Simulation summary

Within hybrid DFT (HSE06), the Zn2SiO4 (21-31) surface in #148 (Zn termination above Zn and 3 O, from the bulk band edges) is found to have a surface EA of 3.34 eV.
Within DFT (r2SCAN), Nb3V4Sn2 in #164 is found to have a density of states at the Fermi level with spin-orbit coupling of 0.44 per eV per atom.
Within DFT (r2SCAN), RbNdMo2O8 in Pbcn is found to have an electric field gradient V_zz at Rb of 3.12 ×10²¹ V/m², a (V_xx − V_yy)/V_zz at the Rb site of 0.81, a Rb quadrupolar coupling constant C_Q (absolute value) of 10.1 MHz, a highest pure quadrupole resonance frequency of rubidium of 5.57 MHz, an electric field gradient V_zz at Mo of -8.22 ×10²¹ V/m² and a (V_xx − V_yy)/V_zz at the Mo site of 0.31.
VCoRu2 in #123 was studied in DFT (r2SCAN), where its PDOS(E_F) of vanadium 3d orbitals per eV per atom of V equals 0.66, its PDOS(E_F) of cobalt 3d orbitals per eV per atom of Co equals 0.90 and its PDOS(E_F) of ruthenium 4d orbitals per eV per atom of Ru equals 0.87.
Within HSE06+SOC, electron carriers in Sr2LaNbO6 in #14 is found to have a Seebeck coefficient at 300 K and a carrier concentration of 1e+18 cm⁻³ of -486 uV/K, a Seebeck coefficient at 300 K and a carrier concentration of 1e+19 cm⁻³ of -292 uV/K, a Seebeck coefficient at 300 K and a carrier concentration of 1e+20 cm⁻³ of -134 uV/K and a Seebeck coefficient at 300 K and a carrier concentration of 1e+21 cm⁻³ of -87 uV/K.
PrFe4P12 in Im-3 was studied in RPBE, where its formation energy from the elements equals -0.53 eV per atom.
Within DFT (r2SCAN), tetragonal zircon BiVO4 in #141 is found to have an elastic tensor component C44 of 36.98 GPa, a Poisson's ratio (Voigt–Reuss–Hill average) of 0.364, a polycrystalline longitudinal sound velocity of 5.308 km/s, a transverse elastic wave velocity in the polycrystal of 2.457 km/s and a Debye temperature from elastic constants of 339.0 K.
Within r2SCAN+U shifted to the HSE06 gap, Ba2La2CoTe2O12 in #148 is found to have a direct absorption onset at α = 1 μm⁻¹ of 4.76 eV, a calculated E_onset − E_g of 0.75 eV, a direct absorption onset at α = 10 μm⁻¹ of 5.09 eV, a direct optical absorption coefficient α at λ = 589 nm of 0.00 per μm and an ideal solar cell efficiency for a 0.5 μm thick absorber with direct absorption only of 0.0 %.
Within hybrid DFT (HSE06), a random alloy of LaY0.75In0.25O3 in Pnma is found to have a calculated energy band gap of 5.66 eV.
CsKBe2Br6 in #8 was studied in DFT (PBEsol) (remark: without LO-TO splitting), where its highest Γ-point phonon frequency equals 543 cm^-1.
Hf2TaGa2 in #127 was studied in DFT (r2SCAN), where its plasma frequency ω_p equals 3.21 eV, its root-mean-square Fermi velocity equals 3.45 ×10⁵ m/s, its ρ_0λ product equals 17.3 ×10⁻¹⁶ Ω m², its smallest principal plasma frequency equals 3.11 eV, its maximum plasma frequency equals 3.40 eV and its ρλ along the most favorable axis equals 15.3 ×10⁻¹⁶ Ω m².
Within hybrid DFT (HSE06), Ba2O(SO4) in C2/m is found to have a calculated energy band gap of 4.95 eV.
Within r2SCAN+rVV10, amorphous As14Ge12Si26Te48 (remark: a learned potential made the glass; this method failed its lab check; its conductivities tend to be low) is found to have an Allen–Feldman κ at 600 K of 0.133 W/(m K).
Pd3CuSb8 in #148 was studied in DFT (r2SCAN), where its volume-specific absorption cross-section σ_abs/V of a small sphere in H₂O (400–700 nm) equals 9.7 μm²/μm³ and its volume-specific absorption cross-section σ_abs/V of a small sphere in H₂O (700–1350 nm) equals 3.2 μm²/μm³.
Within hybrid DFT (HSE06), BaLaAgS2Se in #63 is found to have an average volume per atom of 27.9 Å³ per atom.
Ba3IrO6 in C2/m was studied in GW (G₀W₀@r2SCAN), where its calculated energy band gap equals 1.80 eV.